Calculated properties

Zr3Ni7As4 (space group C2/m) by r2SCAN meta-GGA → unscreened plasma energy of free electrons 2.08 eV, least unscreened plasma energy over polarisations 1.63 eV, lowest plasmon 19.43 eV, sunlight absorbed by an opaque piece 47 %, daylight through a 10 nm film 24 %, width of hyperbolic range 0.00 eV
K<sub>2</sub>Mg[B<sub>6</sub>O<sub>7</sub>(OH)<sub>6</sub>]<sub>2</sub>·4H<sub>2</sub>O (space group P-1, triclinic) by r2SCAN meta-GGA → field gradient Vzz (K) 0.95 ×10²¹ V/m², field gradient's asymmetry (K) 0.52, quadrupole coupling size (K) 1.38 MHz, highest NQR line (K) 0.722 MHz, field gradient Vzz (Mg) -0.72 ×10²¹ V/m², field gradient's asymmetry (Mg) 0.25
Ni<sub>3</sub>Ge<sub>0.75</sub>Fe<sub>0.25</sub> (space group Pm-3m, cubic), random substitutional alloy by r2SCAN meta-GGA → mixing energy 17.4 meV/atom, interaction parameter 0.371 eV per shared site, net spin moment 0.42 μB/atom, density 9.23 g/cm³, volume above Vegard's law 0.2 %
MgB2O4 (space group Pbcn) by r²SCAN+rVV10 → volume 9.6 Å³ per atom
Sr<sub>2</sub>Eu<sub>2</sub>P<sub>2</sub>O (space group I4/mmm, tetragonal) by r²SCAN+rVV10 → field gradient Vzz (Sr) -4.22 ×10²¹ V/m², field gradient's asymmetry (Sr) 0.00, quadrupole coupling size (Sr) 31.1 MHz, highest NQR line (Sr) 5.18 MHz, field gradient Vzz (Eu) -27.9 ×10²¹ V/m², field gradient's asymmetry (Eu) 0.04
Mg<sub>4</sub>VO<sub>5</sub> (space group I4/m, tetragonal) by G0W0@HSE06 → least direct gap within one spin by G0W0 from HSE06 4.31 eV, splitting of the conduction edge between the spins by G0W0 from HSE06 0.00 eV, band gap by G0W0 from HSE06 4.31 eV, splitting of the valence edge between the spins by G0W0 from HSE06 0.00 eV
Ba<sub>3</sub>Ca<sub>2</sub>Mg<sub>3</sub> (space group Immm, orthorhombic) by r2SCAN meta-GGA → resistivity times mean free path along worst axis 43.5 ×10⁻¹⁶ Ω m², spin polarisation of current 8 %
KNaMoO2F4 (space group P4/nmm) by HSE06 hybrid DFT → calculated band gap 3.35 eV
B6As (space group R-3m), Si on As's site by r²SCAN with HSE06 band edges → unpaired electrons (charge 0) 1, unpaired electrons (charge -1) 0.00
TiPtHg (space group P4/nmm, tetragonal), under +1.2% shear between [100] and [001] by r2SCAN meta-GGA (remark: without LO-TO splitting) → highest zone-center phonon 257 cm⁻¹
RbAgC<sub>2</sub> (space group P4<sub>2</sub>/mmc, tetragonal), in the CsAgC<sub>2</sub> lattice by HSE06+BSE → binding energy of the lowest direct exciton 1.285 eV, energy of the lowest bright exciton 2.808 eV, onset of strong absorption (10 per μm) 2.993 eV, reflectance at 589 nm 11.87 %, refractive index at 589 nm 2.051
Na<sub>2</sub>Be<sub>2</sub>F<sub>7</sub> (space group C2/m, monoclinic) by r2SCAN meta-GGA → electron density of states mass 11 m_e, effective density of conduction states at 300 K 8.9e+20 per cm³, hole mass 8.1 m_e, hole density of states mass 5.9 m_e, effective density of valence states at 300 K 3.6e+20 per cm³, distance to the next valence band of its spin 0.09 eV